DFT results

formula & symmetry & functional & result \\
\hline
NiPd$_2$Sb$_2$ & Ibam, No. 72 & r²SCAN & elastic constant (C44) 22.5 GPa; elastic constant (C55) 32.4 GPa; elastic constant (C66) 52.1 GPa \\
Ca$_2$Mg$_2$Al$_{15}$ & R-3m, No. 166 & r²SCAN & elastic constant (C11) 117 GPa; elastic constant (C12) 46.4 GPa; elastic constant (C13) 43.0 GPa; elastic constant (C33) 116 GPa; elastic constant (C44) 22.0 GPa; elastic constant (C14) -3.0 GPa \\
As$_4$S$_5$ & P2$_1$/m, No. 11 & r²SCAN+rVV10 & elastic constant (C46) 0.9 GPa \\
Sr4Ca3Zn2 & C2/m & r²SCAN & elastic constant (C46) -3.1 GPa \\
Sr4InP & C2/c & r²SCAN & elastic constant (C46) 7.1 GPa \\
Li$_2$GeTeO$_6$ & R3, No. 146 & r²SCAN & elastic constant (C11) 281 GPa; elastic constant (C12) 110 GPa; elastic constant (C13) 16.2 GPa; elastic constant (C33) 111 GPa; elastic constant (C44) 12.4 GPa; elastic constant (C14) 11.7 GPa \\
Mg$_2$Cr$_3$TiS$_8$ & R-3m, No. 166 & r²SCAN & elastic constant (C11) 140 GPa; elastic constant (C12) 63.5 GPa; elastic constant (C13) 56.5 GPa; elastic constant (C33) 147 GPa; elastic constant (C44) 22.7 GPa; elastic constant (C14) 10.4 GPa \\
C$_{13}$H$_{18}$N$_4$S & P-1, No. 2 & r²SCAN+rVV10 & elastic constant (C24) -2.0 GPa; elastic constant (C25) -1.5 GPa; elastic constant (C26) -1.3 GPa; elastic constant (C34) -1.7 GPa; elastic constant (C35) -1.4 GPa; elastic constant (C36) -0.1 GPa \\
La$_2$MnO$_5$ & P2$_1$/c, No. 14 & r²SCAN+U & elastic constant (C46) -8.1 GPa \\
(NH$_4$)$_2$PaF$_7$ & P2$_1$/c, No. 14 & r²SCAN+rVV10 & elastic constant (C44) 11.8 GPa; elastic constant (C55) 12.6 GPa; elastic constant (C66) 10.2 GPa; elastic constant (C15) 2.7 GPa; elastic constant (C25) 3.1 GPa; elastic constant (C35) 6.5 GPa \\
NiAuZn & Cm, No. 8 & r²SCAN & elastic constant (C44) 83.0 GPa; elastic constant (C55) 46.3 GPa; elastic constant (C66) 60.5 GPa; elastic constant (C15) 11.7 GPa; elastic constant (C25) 4.2 GPa; elastic constant (C35) -13.6 GPa \\
Y2NiRuAl4 & Amm2 & r²SCAN & elastic constant (C44) 36.7 GPa; elastic constant (C55) 56.1 GPa; elastic constant (C66) 94.7 GPa \\
C$_{18}$H$_{28}$Br$_2$ & P-1, No. 2 & r²SCAN+rVV10 & elastic constant (C45) 2.3 GPa; elastic constant (C46) -0.3 GPa; elastic constant (C56) 2.9 GPa \\
TaW3B4 & Pmm2 & r²SCAN & elastic constant (C11) 588 GPa; elastic constant (C12) 223 GPa; elastic constant (C13) 233 GPa; elastic constant (C22) 561 GPa; elastic constant (C23) 235 GPa; elastic constant (C33) 564 GPa \\
Ca$_2$RhBi$_2$ & C2/m, No. 12 & r²SCAN+rVV10 & elastic constant (C11) 93.7 GPa; elastic constant (C12) 37.3 GPa; elastic constant (C13) 29.0 GPa; elastic constant (C22) 89.9 GPa; elastic constant (C23) 44.5 GPa; elastic constant (C33) 71.6 GPa \\
Zr3Ir2PdZnGa2 & Amm2 & r²SCAN & elastic constant (C44) 69.9 GPa; elastic constant (C55) 88.5 GPa; elastic constant (C66) 85.1 GPa \\
Ba$_2$VSe$_5$ & Cm, No. 8 & r²SCAN+rVV10 & elastic constant (C46) 1.6 GPa \\
Au$_3$Sb$_2$F$_{18}$ & P2$_1$/c, No. 14 & r²SCAN+rVV10 & elastic constant (C44) 9.6 GPa; elastic constant (C55) 6.6 GPa; elastic constant (C66) 12.5 GPa; elastic constant (C15) 6.1 GPa; elastic constant (C25) 1.7 GPa; elastic constant (C35) -5.1 GPa \\
Fe$_3$O$_4$F$_2$ & C2/m, No. 12 & r²SCAN+U & elastic constant (C46) 27.8 GPa \\
FeSeCl$_7$ & P1, No. 1 & r²SCAN+U+rVV10 & elastic constant (C24) -0.3 GPa; elastic constant (C25) -0.8 GPa; elastic constant (C26) -0.9 GPa; elastic constant (C34) 0.6 GPa; elastic constant (C35) -0.2 GPa; elastic constant (C36) 0.3 GPa \\
C6H10N8O8Zn3 & P21/c & r²SCAN+rVV10 & elastic constant (C46) 5.8 GPa \\
Mn$_2$FeTaO$_6$ & R3, No. 146 & r²SCAN+U & elastic constant (C11) 316 GPa; elastic constant (C12) 155 GPa; elastic constant (C13) 120 GPa; elastic constant (C33) 244 GPa; elastic constant (C44) 71.4 GPa; elastic constant (C14) 10.4 GPa \\
RhRuO$_4$ & P2$_1$/c, No. 14 & r²SCAN & elastic constant (C44) 151 GPa; elastic constant (C55) 125 GPa; elastic constant (C66) 187 GPa; elastic constant (C15) 56.8 GPa; elastic constant (C25) -30.3 GPa; elastic constant (C35) 62.4 GPa \\
ScNb$_2$Mn$_3$ & P4/mmm, No. 123 & r²SCAN & elastic constant (C11) 128 GPa; elastic constant (C12) 48.0 GPa; elastic constant (C13) 66.0 GPa; elastic constant (C33) 174 GPa; elastic constant (C44) 39.0 GPa; elastic constant (C66) 51.1 GPa \\